Q: What does DFT (r2SCAN) give for YNi6As4 (space group P-6m2)?
A: The real part of the dielectric function at 633 nm is 2.4 and the Im(ε) at 633 nm is 14.

Q: What does DFT (r2SCAN) give for La2Ni3P (space group Fmmm)?
A: The interband contribution to ε2 at 3 eV is 11 and the interband contribution to ε2 at 5 eV is 6.6.

Task: estimate the r2SCAN shifted to the HSE06 gap with spin–orbit coupling result for RbTlAl2Br8 (space group R-3).
Answer: long-wavelength refractive index 1.80, optical dielectric constant 3.25, optical constant n at 589 nm 1.84, birefringence Δn at long wavelengths 0.010, birefringence (λ = 589 nm) 0.012 and Abbe's number 28

Task: estimate the PBEsol+DMFT at 600 K with a fixed double counting result for Y2MnAl3 (space group R-3m) (double counting: fixed, bands: pbesol, kelvin: 600).
Answer: minimum of the magnetic-ion character at the VBM and at the CBM (DMFT, 0 if gapless or if the gap is set by a wide band) 0.00 % and average long-lived magnetic moment of the Mn atoms from DMFT 3.24 μB

Task: estimate the SevenNet-0 (machine-learned potential) result for Ta2Ru4NiRh (space group P4/mmm) (remark: without LO-TO splitting).
Answer: ω_max(Γ) 201 cm-1

Task: estimate the r2SCAN+rVV10 result for a film of Ni3Si(100) on TiSi2(010) (Cmcm).
Answer: ideal work of separation 5.83 J m⁻², closest atomic contact across the interface 2.26 angstrom and ΔΦ (film relative to the substrate) 0.74 eV

Q: What does r2SCAN+rVV10 give for V(SO4)F3 (space group Pbcn)?
A: The EFG tensor eigenvalue Vzz for V is 12.7 ×10²¹ V/m², the EFG asymmetry parameter η at the V site is 0.39, the absolute value of the nuclear quadrupole coupling constant of vanadium is 16.0 MHz, the highest V NQR frequency is 3.37 MHz, the EFG tensor eigenvalue Vzz for S is -8.71 ×10²¹ V/m² and the EFG asymmetry parameter η at the S site is 0.56.

Q: What does DFT (r2SCAN) give for Sc4IrPd2 (space group R-3m)?
A: The σ_abs/V for a small spherical nanoparticle in water at λ = 400–700 nm is 22 μm²/μm³ and the σ_abs/V for a small spherical nanoparticle in water at λ = 700–1350 nm is 6.4 μm²/μm³.

Task: estimate the RPBE result for the (010) surface of Ag2CdSiTeS3 (space group Cm) (remark: relaxed again to a volume 8% larger than its try's).
Answer: RPBE adsorption energy of H 1.08 eV

Task: estimate the optB86b-vdW result for Ca3SeSiC2 (space group Cmmm) (remark: doubtful).
Answer: hole effective mass (harmonic mean over directions) 0.755 mₑ

Q: What does r2SCAN+U give for NaFeGe2O6 pyroxene?
A: The formation energy from the elements is -1.93 eV/atom.

Q: What does r2SCAN+rVV10 shifted to the HSE06 gap give for RbSnBr2Cl (space group I4/mcm)?
A: The calculated onset energy in excess of the band gap Eg is 0.03 eV, the lowest photon energy with direct absorption coefficient α_dir ≥ 10 μm⁻¹ is 2.35 eV, the optical absorption coefficient for vertical transitions at a wavelength of 589 nm is 7.3 per μm and the limiting efficiency of a 0.5-micrometre-thick solar cell based on the direct absorption spectrum is 31.6 %.